Simulation summary

SnBeAg<sub>2</sub>S<sub>4</sub> (space group I-4, No. 82)
functional: DFT (r2SCAN)
cell volume V (16 atoms): 339.7 Å³

Mo<sub>6</sub>NbTa<sub>5</sub> (space group Immm, No. 71)
functional: DFT (r2SCAN)
unit-cell volume (24 atoms): 400.5 Å³
volume per atom: 16.69 Å³

tin monosulfide (SnS) (space group F-43m, No. 216)
functional: DFT-LDA
cell volume: 256.4 Å³
number of formula units Z: 4

Rh<sub>3</sub>Ru (space group I4/mmm, No. 139)
functional: DFT (PBEsol)
conventional cell volume: 107.5 Å³
number of atoms in the cell: 8

Al<sub>3</sub>InP<sub>3</sub>As (space group Pmm2, No. 25)
functional: GFN1-xTB (tight binding)
unit cell volume: 180.9 Å³
number of formula units Z: 1
volume per atom: 22.61 Å³

HfZrPb<sub>2</sub>O<sub>6</sub> (space group R3m, No. 160)
functional: DFT (r2SCAN)
conventional cell volume (hexagonal axes, 30 atoms): 437.0 Å³

aluminum (Al) (space group R-3m, No. 166)
functional: PET-MAD-S 1.6 (machine-learned potential)
volume of the unit cell (hexagonal axes, 36 atoms): 848.1 Å³

SnGaKS<sub>4</sub> (space group I-4, No. 82)
functional: DFT (r2SCAN)
cell volume V (14 atoms): 398.3 Å³

Al<sub>4</sub>NiCoRu<sub>2</sub> (space group I-4m2, No. 119)
functional: SevenNet-0 (machine-learned potential)
volume of the unit cell (32 atoms): 410.9 Å³

MgCd (space group P4/mmm)
functional: HSE03+SOC
remark: doubtful: it relaxed to a cell whose proportions differ from the given one's by over 8%
cell volume V: 42.93 Å³
number of formula units Z: 1

Mo<sub>2</sub>S<sub>3</sub>Te (space group Pm, No. 6)
functional: HSE06+D3(BJ)
cell volume V: 110.0 Å³
number of formula units Z: 1
volume per atom: 18.34 Å³

tantalum nitride (TaN) (space group P6<sub>3</sub>/mmc, No. 194)
functional: DFT (r2SCAN)
unit cell volume: 42.60 Å³
number of atoms in the cell: 4

RuCu3 (space group P-6m2)
functional: DFT-LDA
volume of the unit cell (4 atoms): 46.82 Å³

Y<sub>4</sub>Sb<sub>3</sub>Te (space group Pmm2, No. 25)
functional: DFT (r2SCAN)
conventional cell volume: 245.2 Å³
number of atoms in the cell: 8

WTiO<sub>5</sub> (space group Amm2, No. 38)
functional: SevenNet-l3i5 (machine-learned potential)
volume of the conventional unit cell: 187.9 Å³
number of atoms in the cell: 14
volume per atom: 13.42 Å³

AlGaSb<sub>2</sub> (space group Pmc2<sub>1</sub>, No. 26)
functional: r²SCAN+rVV10
unit cell volume: 461.0 Å³
number of atoms in the cell: 16
volume per atom: 28.81 Å³

MoWS<sub>4</sub> (space group P-6m2, No. 187)
functional: PET-OMat-S+D3(BJ) (machine-learned potential)
unit cell volume: 105.3 Å³
number of atoms in the cell: 6

NiV<sub>3</sub>P<sub>6</sub>O<sub>24</sub> (space group P1, No. 1)
functional: r²SCAN+U
volume of the unit cell (Z = 1): 420.2 Å³

VMo<sub>3</sub>Se<sub>4</sub>Te<sub>4</sub> (space group Cm, No. 8)
functional: r²SCAN+rVV10
unit cell volume (Z = 2): 554.1 Å³

Pt<sub>3</sub>CrAs<sub>2</sub> (space group Ibam, No. 72)
functional: PET-OMat-S (machine-learned potential)
remark: not the ground state
unit cell volume: 391.1 Å³
number of atoms in the cell: 24

Hf2VMoGa2 (space group P-4m2)
functional: DFT (PBEsol)
conventional cell volume: 99.76 Å³
number of atoms in the cell: 6

W4Zn3 (space group Cm)
functional: DFT (r2SCAN)
cell volume V: 2338 Å³
number of formula units Z: 22
volume per atom: 15.18 Å³

AlInAs<sub>2</sub> (space group F-43m, No. 216)
functional: PET-OMAD-S (machine-learned potential)
unit cell volume: 1630 Å³
number of formula units Z: 16

SnAg<sub>2</sub>Ba<sub>2</sub> (space group C2/c, No. 15)
functional: DFT (r2SCAN)
volume of the unit cell (Z = 4): 618.6 Å³